DFT results

With r²SCAN+rVV10 shifted to the HSE06 gap, we obtain for C₂₄H₃₂CuN₈O₄S₂ (space group #2) an onset of direct absorption at 1 per μm of 3.91 eV, a calculated onset above band gap of 0.22 eV, an onset of direct absorption at 10 per μm of 5.37 eV, a direct absorption at 589 nm of 0.00 per μm and an efficiency of an ideal solar cell 0.5 μm thick by direct absorption of 0.2 %. Calculations on Mn2 Ru1 Se4 (space group #12) with r²SCAN yield a resistivity times mean free path along worst axis of 51.5 ×10⁻¹⁶ Ω m² and a spin polarisation of current of 98 %. Calculations on Sc2 Se3 Y1 (space group #71) with r²SCAN yield an elastic constant (C11) of 130 GPa, an elastic constant (C12) of 33.0 GPa, an elastic constant (C13) of 86.2 GPa, an elastic constant (C22) of 202 GPa, an elastic constant (C23) of 31.0 GPa and an elastic constant (C33) of 139 GPa. Calculations on NaAgPuBr6 (space group P-31c) with r²SCAN+rVV10 yield an effective density of valence states at 300 K of 1.8e+20 per cm³, a distance to the next valence band of its spin of 0.00 eV and a distance to the valence top of the other spin of 0.10 eV. Calculations on Mg2Pd3Cu (space group P-3m1) with r²SCAN yield a resistivity times mean free path along worst axis of 20.7 ×10⁻¹⁶ Ω m². Calculations on Gd2 O9 W2 (space group #14) with r²SCAN yield an elastic constant (C46) of 2.1 GPa. With HSE06, we obtain for Fe1 O14 Sr6 Ti3 (space group #99) a calculated band gap of 0.00 eV. With r²SCAN+rVV10, we obtain for KTlGeSeS2 (space group P-1) a nearest neighbours (Ge–S) of 2.17 Å, a nearest neighbours (Ge–Se) of 2.32 Å, a nearest neighbours (Tl–Se) of 3.06 Å and a nearest neighbours (K–S) of 3.21 Å. Calculations on Li1 Na1 Rb2 S2 (space group #115) with r²SCAN yield an energy of formation of -1.32 eV/atom. With r²SCAN, we obtain for Mg1 Mn1 Mo2 N4 (space group #13) an elastic constant (C11) of 592 GPa, an elastic constant (C12) of 82.4 GPa, an elastic constant (C13) of 82.1 GPa, an elastic constant (C22) of 530 GPa, an elastic constant (C23) of 155 GPa and an elastic constant (C33) of 532 GPa. Calculations on C1 N2 Ta5 Zr1 (space group #156) with PBEsol yield an elastic constant C33 of 466.9 GPa, an elastic constant C44 of 122.7 GPa, a Poisson's ratio (Hill average) of 0.285, a longitudinal speed of sound in a polycrystal of 5.609 km/s, a transverse speed of sound in a polycrystal of 3.074 km/s and an elastic Debye temperature of 426.2 K. Calculations on Co1 Ni1 (space group #62) with PBEsol yield a net moment of 1.18 μB/atom. In experiments on Co0.5Ni0.5 (alloy, fcc, Fm-3m), the saturation moment per atom is 1.173 μB (298 K). With r²SCAN, we obtain for the (100) surface of Ta2C (space group Pnma) (ending in Ta over C) a work function of 3.77 eV. With HSE06, we obtain for Ag1 F6 Ge1 Tl1 (space group #149) ((0001)-plane biaxial strain: -4.5%) a calculated band gap of 4.85 eV. Calculations on Cl1 O4 Rb1 S1 Zn1 (space group #14) with r²SCAN yield a calculated least direct gap of 5.48 eV. With SCAN0, we obtain for In1 N4 Sc1 Y2 (space group #99) ((001)-plane biaxial strain: -1%) a calculated smallest direct gap of 2.446 eV. Calculations on As1 La5 Ni2 (space group #19) with r²SCAN yield an energy of formation of -0.57 eV/atom. With r²SCAN with HSE06 band edges, we obtain for a largely disordered Ir₃La/ZrO₂ stack (remark: a learned potential made the glass; doubtful) a hole barrier of 3.875 eV. With r²SCAN+rVV10, we obtain for PbS(100) (Fm3̄m) covered by TiH₂(112) (I4/mmm) a shortest distance across of 2.46 Å. Calculations on Cu1 Mn1 Sb2 Se5 (space group #36) with r²SCAN+rVV10 yield a quadrupole coupling size (Mn) of 8.40 MHz and a highest NQR line (Mn) of 2.37 MHz. With r²SCAN, we obtain for a self-trapped hole polaron in Ba1 Cu2 S4 Sn1 (space group #152) (remark: no self-trapped carrier was found) a trapping energy of 0.00 eV. Calculations on C₂₀H₂₃N₃O₇ (space group #1) with r²SCAN+rVV10 yield an energy above hull of 160 meV/atom, a cohesive energy of 4.92 eV/atom and a density of 1.50 g/cm³. With r²SCAN, we obtain for Ba2 N4 Re1 Tl1 (space group #11) an energy above hull of 0.0 meV/atom, a cohesive energy of 4.87 eV/atom, a density of 7.45 g/cm³ and a formation energy with spin-orbit coupling of -0.738 eV/atom. Calculations on Ga4 Mn1 Ni1 Sc2 (space group #38) with r²SCAN yield a field gradient Vzz (Mn) of -1.63 ×10²¹ V/m², a field gradient's asymmetry (Mn) of 0.21, a quadrupole coupling size (Mn) of 13.0 MHz, a highest NQR line (Mn) of 3.87 MHz, a field gradient Vzz (Ni) of 3.33 ×10²¹ V/m² and a field gradient's asymmetry (Ni) of 0.66. With r²SCAN+rVV10, we obtain for Ag1 Bi1 Ca1 (space group #189) a mean Bader charge (Ca) of 1.39 e, a mean Bader charge (Ag) of -0.28 e and a mean Bader charge (Bi) of -1.11 e. Calculations on Ga2 Na2 Te3 (space group #12) with r²SCAN+rVV10 yield a distance to the next valence band of 0.44 eV. Calculations on In2 Se3 (space group #164) with r²SCAN+rVV10 yield a field gradient Vzz (In) of 7.71 ×10²¹ V/m², a field gradient's asymmetry (In) of 0.00, a quadrupole coupling size (In) of 144 MHz and a highest NQR line (In) of 24.0 MHz. With r²SCAN+rVV10 with HSE06 band edges, we obtain for the Scᵢ defect in I3 Sc1 (space group #148) (growth conditions most conducive to defect formation) (remark: further charges may be stable) a formation energy with Fermi level at valence band top (charge +3) of -5.58 eV, a formation energy with Fermi level at valence band top (charge +2) of -4.18 eV, a formation energy with Fermi level at valence band top (charge +1) of -2.21 eV and a formation energy with Fermi level at valence band top (charge 0) of 0.11 eV. With r²SCAN, we obtain for Co1 La4 Pt3 (space group #25) an electrons per atom (filled shells, Co 3d) of 7.9 and a band centre from the Fermi level (filled shells, Co 3d) of -1.56 eV. With LDA, we obtain for As1 Cd1 Ga1 Te1 (space group #160) (remark: without LO-TO splitting) a top optical phonon of 230 cm-1. With optB88-vdW, we obtain for Y4PtGa3 (space group Imm2) (at 2 GPa) a density of states within about 0.2 eV of the Fermi level of 0.739 states/eV per atom. Calculations on Br3 Eu1 Tl1 (space group #63) with r²SCAN+rVV10 shifted to the HSE06 gap yield a calculated onset above band gap of 0.14 eV, an onset of direct absorption at 10 per μm of 3.37 eV, a direct absorption at 589 nm of 0.00 per μm and an efficiency of an ideal solar cell 0.5 μm thick by direct absorption of 7.3 %.